At the r2SCAN meta-GGA level, tetragonal LuNiPH (P4/nmm, No. 129) shows a net spin moment of 0.00 μ_B/atom. At the r2SCAN meta-GGA level, orthorhombic Rb5Cu4O9 (Immm, No. 71) shows a net spin moment of 0.00 μ_B/atom. According to DFT (PBE), tetragonal Cs3FeBr5 (I4/mcm, No. 140) has a net spin moment of 0.00 μ_B/atom. According to r2SCAN meta-GGA, orthorhombic MgMnInS4 (Imma, No. 74) has a net spin moment of 0.57 μ_B/atom. At the r2SCAN meta-GGA level, trigonal NaRh2O4H (P-3m1, No. 164) shows a net spin moment of 0.00 μ_B/atom. At the r2SCAN meta-GGA level, monoclinic CrTi2S4 (C2/m, No. 12) shows a net spin moment of 0.00 μ_B/atom. According to r2SCAN meta-GGA, KPbLaSe3 (Cmcm) has a net spin moment of 0.00 μ_B/atom. At the r2SCAN meta-GGA level, orthorhombic ordered Cs0.6Li0.4F (Amm2, No. 38) shows a net spin moment of 0.00 μ_B/atom. At the r2SCAN+U level, natrochalcite-type NaNi2H3S2O10 (remark: the magnetic order is undecided) shows a net spin moment of 0.22 μ_B/atom. According to r2SCAN+D4, orthorhombic H2S (Pbcm, No. 57) has a net spin moment of 0.00 μ_B/atom. At the r2SCAN meta-GGA level, tetragonal TiBe2Si2 (P4/mmm, No. 123) shows a net spin moment of 0.00 μ_B/atom. At the r2SCAN meta-GGA level, rhombohedral Pb2ZnWO6 (R3, No. 146) shows a net spin moment of 0.00 μ_B/atom. At the r2SCAN meta-GGA level, triclinic NiPS4 (P-1, No. 2) shows a net spin moment of 0.00 μ_B/atom. At the r2SCAN meta-GGA level, cubic YbAuSb (F-43m, No. 216) shows a net spin moment of 0.00 μ_B/atom. According to r2SCAN+rVV10, rhombohedral Mo3SeS3 (R-3, No. 148) has a net spin moment of 0.00 μ_B/atom. At the optB86b-vdW level, NH4(Cl2)Cl (P4/nmm) shows a net spin moment of 0.00 μ_B/atom. At the r2SCAN+U+rVV10 level, Rb2MnBr5 (P4/mmm) (remark: the magnetic order is undecided) shows a net spin moment of 0.50 μ_B/atom. According to r2SCAN+rVV10, orthorhombic CuFeSiO4 (Fdd2, No. 43) has a net spin moment of 0.00 μ_B/atom. According to r2SCAN+U, trigonal KNiIO6 (P312, No. 149) has a net spin moment of 0.00 μ_B/atom. At the r2SCAN meta-GGA level, NaSbO3 (Imma) shows a net spin moment of 0.00 μ_B/atom. According to r2SCAN meta-GGA, orthorhombic CaPdAu (Pnma, No. 62) has a net spin moment of 0.00 μ_B/atom. At the r2SCAN meta-GGA level, monoclinic PaIrSe4 (P2/m, No. 10) shows a net spin moment of 0.00 μ_B/atom. According to DFT (PBE), tetragonal Li3Co4O4F3 (I4/mmm, No. 139) has a net spin moment of 0.84 μ_B/atom. At the r2SCAN meta-GGA level, trigonal Pb2CdF6 (P31c, No. 159) shows a net spin moment of 0.00 μ_B/atom. At the r2SCAN meta-GGA level, orthorhombic Ca2Pd2NH (Pmmm, No. 47) shows a net spin moment of 0.00 μ_B/atom. According to r2SCAN meta-GGA, monoclinic KCuSc2Te4 (P2/m, No. 10) has a net spin moment of 0.00 μ_B/atom. At the r2SCAN meta-GGA level, trigonal Ti2NH2 (P-3m1, No. 164) shows a net spin moment of 0.00 μ_B/atom. According to r2SCAN+U, triclinic Li2MnCrO4 (P-1, No. 2) has a net spin moment of 0.00 μ_B/atom. According to r2SCAN+U, monoclinic Li2Ni2MnO5 (C2/m, No. 12) has a net spin moment of 0.00 μ_B/atom. At the r2SCANh level, defect chalcopyrite CdGa2Te4 (I-4) shows a net spin moment of 0.00 μ_B/atom. At the r2SCAN meta-GGA level, monoclinic Na2CdH4 (P21/m, No. 11) shows a net spin moment of 0.00 μ_B/atom. At the r2SCAN meta-GGA level, Gd2BeO4 (P21/c) shows a net spin moment of 0.00 μ_B/atom.